DFT results

| crystal | space group | method | μn in the cell [cm² V⁻¹ s⁻¹] | μp in the cell [cm² V⁻¹ s⁻¹] |
|---|---|---|---|---|
| MgCdZn₂Te₄ | #121 | AMSET (on r2SCAN's bands) | 397.7 | 43.0 |